Computed values

| compound | space group | system | theory | remark | result |
|---|---|---|---|---|---|
| Cd₂ZnTe₂Se | #36 | - | r2SCAN+rVV10 | - | energy above the ground-state hull 30 meV atom⁻¹; E_coh per atom 2.60 eV per atom; mass density 5.74 g/cm3; SOC-corrected formation energy -0.585 eV per atom |
| KLaS₂ (potassium lanthanum sulfide) | #166 | - | r2SCAN+rVV10 | - | energy above the ground-state hull 0.0 meV atom⁻¹; E_coh per atom 5.03 eV per atom; mass density 3.51 g/cm3 |
| KVBrCl₄ | #12 | - | r2SCAN+U+rVV10 | Some of its fitted couplings may be false, so none of these values can be relied on | mean V spin moment together with the spin it induces in its surroundings 1 Bohr magnetons |
| CdZnO2 | Pmn21 | at 300 K | r²SCAN | - | phononic part of the thermal conductivity 10 W/(m K); lattice contribution to thermal conductivity in the isotopically pure limit 11 W/(m K); polycrystalline lattice thermal conductivity (100 nm grain size) 6.7 W/(m K); lattice component of thermal diffusivity 4.1 mm²/s; ρc_v 2.49 MJ/(m³ K); anharmonic phonon linewidth as a percentage of phonon frequency (weighted by heat capacity) 1.2 |
| YbSe₂ | #129 | - | r²SCAN | - | Yb magnetic moment 0.53 Bohr magnetons |
| LaYAl | I4mm | - | r²SCAN | - | hyperbolic window width 0.00 eV; mean interband ε″ (800–2500 nm) 44 |
| Ca₂Au₆Ga | #164 | - | r²SCAN | - | ρ × λ (worst axis) 19.2 ×10⁻¹⁶ Ω m² |
| RbInTe₂ | #140 | holes | r2SCAN + SOC | - | thermopower at 900 K for a doping level of 1e+18 cm⁻³ 680 μV/K; thermopower at 900 K for a doping level of 1e+19 cm⁻³ 489 μV/K; thermopower at 900 K for a doping level of 1e+20 cm⁻³ 296 μV/K; thermopower at 900 K for a doping level of 1e+21 cm⁻³ 118 μV/K |
| ordered Cs₀.₅K₀.₅FeCl₄ | #12 | - | r2SCAN+U+rVV10 | - | Curie–Weiss temperature -2.4 K |
| SrClBr | R-3m | +0.5% biaxial strain in the (11-20) plane | r²SCAN | - | mean atomic volume 31.4 Å³ per atom |
| LiCaAlF6 | P-31c | - | vdW-DF3-opt2 | - | K_0 72 GPa |
| Sc₃Fe₂Si₄ | #12 | - | r²SCAN | - | ⟨q_Bader⟩(Sc) 1.55 e; ⟨q_Bader⟩(Fe) -0.56 e; ⟨q_Bader⟩(Si) -0.88 e |
| Cs₂Hg₂CdTe₃S | #12 | - | r²SCAN | - | mass density 5.82 g/cm3; E_hull (compound itself excluded from the hull) 20 meV atom⁻¹; E_coh per atom 2.20 eV per atom |
| tellurium dioxide/tungsten diselenide bilayer | - | - | HSE06 with r2SCAN's spin-orbit shift | - | calculated bandgap of WSe₂ 1.720 eV; calculated bandgap of TeO₂ 3.665 eV |
| BaAuZn₂ | #160 | - | r²SCAN | - | barium 5p occupation number per atom 6.0; occupied Ba 5p band center relative to the Fermi level -14.27 eV; gold 5d occupation number per atom 9.8; occupied Au 5d band center relative to the Fermi level -4.92 eV; zinc 3d occupation number per atom 10; occupied Zn 3d band center relative to the Fermi level -7.53 eV |
| RuRhNi2Al4 | P4/mmm | Cu substituting for Ru, 1 in 4 | r²SCAN | - | DOS within ~0.4 eV of E_F 0.415 states/eV per atom |
| TiMn₂Pt | #123 | ferromagnetic alignment | r²SCAN | - | maximum local spin moment 3.476 Bohr magnetons |
| BaAg₂Sn₂ | #139 | - | r²SCAN | - | average Bader volume per Ba atom 28.4 Å3; average Bader volume per Ag atom 25.5 Å3; average Bader volume per Sn atom 28.3 Å3 |
| Ta2Pd3S8 | Pbam | - | r2SCAN shifted to the HSE06 gap | - | calculated absorption onset energy minus bandgap 0.09 eV; direct optical absorption onset E_onset at 10 μm⁻¹ 1.92 eV; direct optical absorption coefficient α at λ = 589 nm 28 per μm; ideal solar cell efficiency η (thickness L = 0.5 μm, direct absorption) 27.7 % |
| C₁₄H₁₂F₂MgO₆ | #14 | - | HSE | - | calculated E_g (monolayer) 4.74 eV |
| CuIn | #194 | uniaxial [11̄00] strain of -3% | GGA-PBEsol | - | mean atomic volume 18.1 Å³ per atom |
| ScAl | #75 | - | r²SCAN | the magnetic order is undecided | largest atomic magnetic moment 0.61 Bohr magnetons; volume magnetization μ_0M 0.02 T; absolute DOS spin polarization at E_F 10 % |
| Sc12TiIn3 | P4/mmm | - | r²SCAN | - | d ln M/d ln V 0.70; bulk modulus (K) 64.5 GPa |
| ZrAl4C4 | P-3m1 | interstitial S | r²SCAN | - | binding energy E_b of one inserted S atom -2.75 eV; lattice volume expansion due to a single sulfur interstitial 23.3 Å3; net spin moment change of the simulation cell after inserting one sulfur atom 0.00 Bohr magnetons |
| ordered Mg₀.₈Cd₀.₂S(0 0 1) surface | #119 | - | r²SCAN | - | surface formation energy 0.72 J m⁻² |
| YScAlN₃ | #156 | neutral vacant scandium site (Va_Sc) (site 1 of 2), 48-atom supercell | r²SCAN | - | avg. 1NN radial relaxation around the defect (+ outward, − inward) 0.124 Å; largest host-atom relaxation distance 0.178 Å |
| TiNb2Ru5B2 | P4/mbm | - | r²SCAN | - | K_0 279 GPa |
| AlSiP3 | Pnma | - | r²SCAN | - | absorption length at 30.4 nm (TDDFT) 280.7 nm; absorption length at 58.4 nm (TDDFT) 38.8 nm; reflectance at a wavelength of 30.4 nm from time-dependent density functional theory 0.26 %; reflectance at a wavelength of 58.4 nm from time-dependent density functional theory 11.6 % |
| Ba₃InSe₄Br | #140 | - | r2SCAN+rVV10 and r2SCAN | - | electron–LO-phonon coupling constant α_e 2.52; electron polaron binding energy E_p 44 meV; electron polaron effective mass 0.74 mₑ; dimensionless Fröhlich hole–phonon coupling constant 2.98; hole-polaron binding energy E_b 53 meV; effective mass of the hole polaron 1.3 mₑ |
| ZrTiSnSe₆ | #156 | - | HSE | doubtful | calculated bandgap 0.69 eV |
| C₂₀H₁₈F₂N₂O₄ | #2 | under 0.5 GPa | HSE06+D3(BJ) | doubtful: the cell isn't fully relaxed; without LO-TO splitting | highest Γ-point phonon frequency 3284 cm-1 |
| Pt(PO₄)(OH) | #2 | - | r²SCAN | - | H-site V_zz 2.99 ×10²¹ V/m²; asymmetry parameter η of the H EFG tensor 0.17; modulus of the hydrogen nuclear quadrupole coupling e²Qq/h 0.206 MHz; maximum hydrogen nuclear quadrupole resonance (NQR) frequency 0.164 MHz; P-site V_zz 1.85 ×10²¹ V/m²; asymmetry parameter η of the P EFG tensor 0.34 |